CrCoF6 (chromium cobalt fluoride) (R-3) / SevenNet-0 (machine-learned potential) / cell volume V (hexagonal axes) 327.0 Å³ / number of atoms in the cell 24
ThCoC2 (Amm2) / r2SCAN / cell volume V (Z = 2) 105.0 Å³
TaPt2Se6 (tantalum platinum selenide) (C2/m) / rev-vdW-DF2 / cell volume V 396.2 Å³ / number of atoms in the cell 18 / volume per atom 22.01 Å³
Ge (germanium) (P63/mmc) / r2SCAN / cell volume V (4 atoms) 75.47 Å³
Sc5Ru3 (P63/mcm) / PBEsol / cell volume V (16 atoms) 292.5 Å³
MgCdHg2S4 (magnesium cadmium mercury sulfide) (I-42m) / PET-OMAD-S (machine-learned potential) / cell volume V 390.3 Å³ / number of formula units Z 2
Sc2WN4 (scandium tungsten nitride) (P-3m1) / r2SCAN / cell volume V (14 atoms) 185.2 Å³
PdSi (palladium monosilicide) (Pmmn) / MACE-MPA-0 (machine-learned potential) / cell volume V (4 atoms) 57.08 Å³ / volume per atom 14.27 Å³
NaLiCu2O2 (sodium lithium copper oxide) (Immm) / PBE (remark: doubtful: the cell isn't fully relaxed) / cell volume V 340.7 Å³ / number of atoms in the cell 24
In3Ga3P2Sb4 (C222) / r2SCAN / cell volume V 689.2 Å³ / number of atoms in the cell 24
GeSe (germanium selenide) (P213) / r²SCAN+rVV10 / cell volume V (8 atoms) 188.5 Å³
KCrS2 (potassium chromium disulfide) (P-3m1) / HSE06 / cell volume V (Z = 1) 82.26 Å³ / volume per atom 20.57 Å³
RbPtSn2 intermetallic (Cmcm) / r²SCAN+rVV10 / cell volume V (16 atoms) 454.4 Å³
SrIn2 intermetallic (P63/mmc) / r2SCAN / cell volume V (Z = 2) 178.7 Å³
NbV4Pd5 (P4/mmm) / r2SCAN / cell volume V (Z = 1) 143.7 Å³ / volume per atom 14.37 Å³
Y2Zn3Si (yttrium zinc silicide) (Pmm2) / r2SCAN / cell volume V (6 atoms) 119.9 Å³ / volume per atom 19.98 Å³
K3AgS2 (potassium silver sulfide) (Ibam) / r2SCAN / cell volume V (Z = 4) 759.8 Å³ / volume per atom 31.66 Å³
HfMoN2 (hafnium molybdenum nitride) (P-6m2) / PBE / cell volume V 44.26 Å³ / number of formula units Z 1 / volume per atom 11.06 Å³
In2ONF (Ibca) / r²SCAN+rVV10 / cell volume V 1098 Å³ / number of atoms in the cell 80 / volume per atom 13.73 Å³
LiMoOsIn intermetallic (F-43m) / PBEsol / cell volume V 239.7 Å³ / number of formula units Z 4 / volume per atom 14.98 Å³
CsRa2Cl5 (cesium radium chloride) (I4/mcm) / r²SCAN+rVV10 / cell volume V 1080 Å³ / number of formula units Z 4
Mo4V intermetallic (I4/m) / PBEsol / cell volume V 148.5 Å³ / number of atoms in the cell 10
C10H16Ga2 (P21/c) / r²SCAN+rVV10 / cell volume V (56 atoms) 506.2 Å³
In5AsAlP7 (R3m) / PBEsol / cell volume V (hexagonal axes) 1015 Å³ / number of formula units Z 3 / volume per atom 24.18 Å³
Pd5Pt3Ge4Si4 (Pm) / PET-OMat-S (machine-learned potential) / cell volume V (16 atoms) 255.6 Å³ / volume per atom 15.97 Å³
ScAl6BAs8 (P3m1) / SevenNet-l3i5 (machine-learned potential) / cell volume V 367.4 Å³ / number of formula units Z 1
ordered Hf0.5Ti0.5O2 (C2/m) / PBE / cell volume V (24 atoms) 323.8 Å³
Sc8O7 (scandium oxide) (R-3m) / r2SCAN / cell volume V (hexagonal axes, Z = 3) 534.1 Å³
β-tin nitride (P63/m) / PBE / cell volume V (14 atoms) 240.2 Å³
LaPd4Sn6 intermetallic (I-42m) / r²SCAN+D3(BJ) / cell volume V 490.9 Å³ / number of formula units Z 2
ordered InP0.5Sb0.5 (P-4m2) / PBEsol / cell volume V 118.8 Å³ / number of atoms in the cell 4 / volume per atom 29.70 Å³
LiFeH4 (lithium iron hydride) (Cmmm) / LDA / cell volume V 82.09 Å³ / number of formula units Z 2